formula, symmetry, theory, result
LaCu9Al2, "I4_1/amd, tetragonal", r2SCAN, energy above the convex hull 33 meV per atom; energy of cohesion 4.04 eV/atom; density of states at the Fermi level 0.50 per eV per atom; γ_band 14.2 mJ/(mol K²); ρ 7.49 g/cm^3
Mg2Pd2In, P4/mbm, r2SCAN, energy above the convex hull 34 meV per atom; energy of cohesion 3.39 eV/atom; density of states at the Fermi level 0.38 per eV per atom; γ_band 4.50 mJ/(mol K²); ρ 7.00 g/cm^3
La4NiBr5, Immm, r²SCAN+rVV10, energy above the convex hull 17 meV per atom; energy of cohesion 4.56 eV/atom; density of states at the Fermi level 0.31 per eV per atom; γ_band 7.2 mJ/(mol K²); ρ 5.57 g/cm^3
TaFeAl, "Imma, orthorhombic", r2SCAN, energy above the convex hull 1 meV per atom; energy of cohesion 5.72 eV/atom; density of states at the Fermi level 0.48 per eV per atom; γ_band 3.42 mJ/(mol K²); ρ 10.21 g/cm^3; energy of formation including the spin-orbit interaction -0.317 eV/atom